Calculations on Ba2 Ge1 S5 Y1 [No. 36] with r2SCAN+rVV10 (remark: metallic, and in good metals electrons carry most of the heat) yield a Pugh ratio (K/G) of 1.81, a longitudinal sound velocity of 4.35 km s⁻¹, a shear sound velocity of 2.45 km s⁻¹, a Debye sound velocity v<sub>D</sub> of 2.73 km s⁻¹, a Debye temperature (Θ<sub>D</sub>) of 273 K and a minimum phonon thermal conductivity of 0.58 W m⁻¹ K⁻¹.

With r2SCAN, we obtain for Gd7 O12 Y1 [No. 24] a Pugh ratio (K/G) of 2.39, a longitudinal sound velocity of 5.50 km s⁻¹, a shear sound velocity of 2.85 km s⁻¹, a Debye sound velocity v<sub>D</sub> of 3.19 km s⁻¹, a Debye temperature (Θ<sub>D</sub>) of 380 K and a minimum phonon thermal conductivity of 1.0 W m⁻¹ K⁻¹.